Calculations on Sc4CSeS2 (P-1) with PET-OMAD-S (machine-learned potential) yield a unit cell volume (16 atoms) of 264.8 Å³.
With r2SCAN, we obtain for tetragonal SrRh2Zn2 (I4/mmm) a unit cell volume (Z = 2) of 189.2 Å³.
With SCAN+rVV10, we obtain for Sr2SbI (R-3m) a unit cell volume (hexagonal axes, 12 atoms) of 473.8 Å³ and a volume per atom of 39.48 Å³.
With r2SCAN, we obtain for tetragonal RbIr4Si3 (P4/mmm) a unit cell volume of 155.4 Å³ and a number of formula units Z of 1.
With r²SCAN+U, we obtain for tetragonal PbNi19O20 (P4/nmm) a unit cell volume (Z = 2) of 796.0 Å³.
Calculations on W3NbC4 (Cmm2) with revTPSS yield a unit cell volume of 169.7 Å³, a number of formula units Z of 2 and a volume per atom of 10.60 Å³.
With PBE, we obtain for cubic PbZrO3 (Pm-3m) a unit cell volume (Z = 1) of 73.35 Å³ and a volume per atom of 14.67 Å³.
Calculations on orthorhombic Hf3NbO8 (Pmm2) with PBE yield a unit cell volume (Z = 1) of 133.5 Å³.
With WC, we obtain for fcc copper a unit cell volume of 45.21 Å³, a number of atoms in the cell of 4 and a volume per atom of 11.30 Å³.
Calculations on AgAu8Cu6 (R-3) with PBEsol yield a unit cell volume (hexagonal axes, Z = 3) of 719.6 Å³.
Calculations on rhombohedral hafnium(IV) telluride (R-3m) with rev-vdW-DF2 yield a unit cell volume (hexagonal axes, 18 atoms) of 550.1 Å³.
With r2SCAN, we obtain for rhombohedral sodium hexafluorobismuthate (R-3) a unit cell volume (hexagonal axes) of 375.6 Å³, a number of formula units Z of 3 and a volume per atom of 15.65 Å³.
With vdW-DF2, we obtain for monoclinic Cd4SSeTe2 (C2/m) a unit cell volume (16 atoms) of 456.9 Å³.
Calculations on tetragonal Zr3Cu5 (P4/mmm) with PBEsol yield a unit cell volume (8 atoms) of 123.2 Å³.
With r2SCAN, we obtain for trigonal BaLaO2 (P-3m1) a unit cell volume of 179.0 Å³ and a number of atoms in the cell of 8.
Calculations on tetragonal EuCu4P3 (P4/mmm) with PBEsol yield a unit cell volume of 115.5 Å³ and a number of atoms in the cell of 8.
Calculations on tetragonal WFe2Ni (P4/mmm) with optB88-vdW yield a unit cell volume of 47.59 Å³ and a number of formula units Z of 1.
Calculations on rhombohedral yttrium sesquioxide (R-3c) with SevenNet-0 (machine-learned potential) yield a unit cell volume (hexagonal axes) of 448.6 Å³ and a number of formula units Z of 6.
With r²SCAN+U, we obtain for KPu2SnCl8 (P2/m) a unit cell volume of 386.6 Å³ and a number of atoms in the cell of 12.
With r2SCAN, we obtain for HfAuAgZn (Imm2) a unit cell volume of 138.5 Å³ and a number of formula units Z of 2.
Calculations on tetragonal SrIr4Al2Si2 (I4/mmm) with r2SCAN yield a unit cell volume of 284.2 Å³ and a number of atoms in the cell of 18.
With r2SCAN, we obtain for monoclinic Nb3NiSi2 (P21/m) a unit cell volume (12 atoms) of 179.3 Å³.
Calculations on CdZnSe2 (R3m) with Stillinger-Weber (force field) yield a unit cell volume (hexagonal axes) of 601.9 Å³, a number of formula units Z of 6 and a volume per atom of 25.08 Å³.
Calculations on monoclinic Fe3O2Br5 (Cm) with r²SCAN+U+rVV10 yield a unit cell volume (20 atoms) of 554.2 Å³ and a volume per atom of 27.71 Å³.